Calculated properties

Ir7Ru3 (C2/m) by DFT-r2SCAN => ΔEf -0.04 eV atom⁻¹
PtSn2S5Se (P3m1) by optB88-vdW => ΔEf -0.49 eV atom⁻¹